Calculated properties

According to DFT-r2SCAN, Zr3RhAl3Si2 [#189] has an elastic constant (C11) of 217 GPa, an elastic constant (C12) of 105 GPa, an elastic constant (C13) of 109 GPa, an elastic constant (C33) of 239 GPa and an elastic constant (C44) of 103 GPa. According to DFT-r2SCAN, Zn2As2O7 [#15] has an elastic constant (C44) of 51.3 GPa, an elastic constant (C55) of 45.1 GPa, an elastic constant (C66) of 29.6 GPa, an elastic constant (C15) of 17.5 GPa, an elastic constant (C25) of 13.1 GPa and an elastic constant (C35) of 25.2 GPa.